Simulation summary

Zr2Ni2Ga in P4/mbm, #127
functional: r2SCAN
unscreened intraband plasma energy: 3.70 eV
minimum unscreened plasma energy over polarizations: 2.60 eV
lowest plasmon energy ħω_pl: 16.12 eV
solar-weighted absorptance of an optically thick sample: 42 %
visible light transmittance of a 10 nm film: 20 %
spectral width of the hyperbolic regime: 0.00 eV

Si0.96875Ge0.03125/Si0.8125Ge0.1875 on Si(001)
functional: HSE06 + SOC
conduction-band edge of the second layer above that of the first layer: 0.047 eV
valence-band edge of the first layer above that of the second layer: -0.164 eV
theoretical band gap of the first layer: 1.097 eV
theoretical band gap of the second layer: 0.980 eV

GaBP2 in P-4m2, #115, +1.6% strain along [100], no Poisson relaxation
functional: PBEsol
E(ε) − E(0): 2.626 meV per atom
uniaxial stress (tension positive): 3.594 GPa

Ta5Nb5Mo2 in C2/m, #12
functional: r2SCAN
N_5d(EF) of Ta in states/(eV·Ta atom): 0.95
N_4d(EF) of Nb in states/(eV·Nb atom): 1.03
N_4d(EF) of Mo in states/(eV·Mo atom): 0.82

NaErS2 in R-3m, Mg on Na's site, in the growth that favours it most
functional: r2SCAN with HSE06 band edges
remark: further charges may be stable
E_form at the VBM (q = +1): -2.39 eV
E_form at the VBM (q = 0): 0.82 eV

Zr4NbC4(001) in I4/m, #87, film thickness 9.3 Å
functional: HSE12s
remark: doubtful: it includes the strain energy of another functional's geometry
surface energy per unit area: 1.7 J/m2

NaPrPb in Pnma, (210) surface
functional: r2SCAN
remark: 4f levels left out
surface ionization potential (IP): 3.6 eV

LiAuS in Fddd, (111) surface, ending in half a plane of Au over Li
functional: r2SCAN
height of occupied surface states above the valence-band maximum (VBM): 0.13 eV
energy of the lowest unoccupied surface state below the CBM: 0.28 eV
isotropic part of the surface stress tensor (positive for tension): -0.3 N/m